Computed values

## LuYO3 (space group Pnma)
r²SCAN+rVV10 results
total spin moment: 0.00 μB per formula unit